Calculated properties

monoclinic Hf₂Zr₂Se₅Te₃ (space group Pm, monoclinic) by r²SCAN+D3(BJ)-ATM => formation energy -1.36 eV/atom
monoclinic H₂BOF₃·H₂O (space group P2₁/c, monoclinic) by r²SCAN+rVV10 => electron mass (at 2° from [10−1]) 0.58 m_e, electron mass (across that direction) 0.59 m_e
triclinic C₁₃H₁₄N₂O₄ (space group P1̄, triclinic) by r²SCAN+rVV10 => electrons per atom (filled shells, C 2p) 2.6, band centre from the valence band top (filled shells, C 2p) -5.10 eV, electrons per atom (filled shells, H 1s) 0.6, band centre from the valence band top (filled shells, H 1s) -5.65 eV, electrons per atom (filled shells, O 2p) 4.4, band centre from the valence band top (filled shells, O 2p) -4.32 eV
orthorhombic BaLaPd₂In₄ (space group Amm2, orthorhombic) by r2SCAN => elastic constant (C11) 82.4 GPa, elastic constant (C12) 63.6 GPa, elastic constant (C13) 35.8 GPa, elastic constant (C22) 103 GPa, elastic constant (C23) 53.3 GPa, elastic constant (C33) 55.3 GPa
ν-DyBO₃ by r²SCAN shifted to the HSE06 gap (remark: 4f levels left out) => onset of direct absorption at 1 per μm 7.50 eV, calculated onset above band gap 0.23 eV, onset of direct absorption at 10 per μm 7.91 eV, direct absorption at 589 nm 0.00 per μm, efficiency of an ideal solar cell 0.5 μm thick by direct absorption 0.0 %
trigonal CsTlZrCl₆ (space group P3̄1c, trigonal) by r²SCAN+rVV10 => electrons per atom (filled shells, Cl 3p) 5.5, band centre from the valence band top (filled shells, Cl 3p) -1.52 eV
rhombohedral KLa₄P₃Te₂ (space group R3̄m, rhombohedral), (101̄7) surface plane by r2SCAN => surface energy 0.57 J/m2
trigonal TiV₃W₂ (space group P3̄m1, trigonal) by r2SCAN => shear modulus 84.3 GPa, Young's modulus 224 GPa, Poisson ratio 0.33, density 10.5 g/cm³, hydrostatic bulk modulus 216 GPa, universal anisotropy index 0.01
hexagonal LaCuSn (space group P6₃/mmc, hexagonal) by r²SCAN + spin-orbit coupling (remark: The undoped crystal's own electrons and holes change the coefficient by 10 μV/K or more up to 10²⁰ per cm³ at 300 K, up to 10²¹ at 600 K and up to 10²¹ at 900 K, and the second set's often at heavier doping and lower temperature too. Those values, of which some even have their sign reversed, hang on the overlap, and on giving electrons and holes the same relaxation time. r2SCAN can close a real gap. HSE06 gives these bands no gap) => undoped Seebeck coefficient (300 K) -12 μV/K, undoped Seebeck coefficient (600 K) -20 μV/K, undoped Seebeck coefficient (900 K) -23 μV/K
InPd (space group P63/mmc), on the lattice of InCu by WC => density of states within about 0.2 eV of the Fermi level 0.356 states/eV per atom, mean Fermi velocity 8.977 10⁵ m/s
orthorhombic Cu₂SiSeS₂ (space group Imm2, orthorhombic), substitutional Al impurity at the Si site, under the most favorable growth conditions for the defect by r²SCAN with HSE06 band edges => formation energy with Fermi level in mid gap 0.28 eV
alpha-NaMnO₂ (space group C2/m, monoclinic) by r²SCAN+U => rms displacement at 298 K (Na, a) 0.097 Å, rms displacement at 298 K (Na, b) 0.090 Å, rms displacement at 298 K (Na, c) 0.093 Å, rms displacement at 298 K (Mn, a) 0.078 Å, rms displacement at 298 K (Mn, b) 0.055 Å, rms displacement at 298 K (Mn, c) 0.079 Å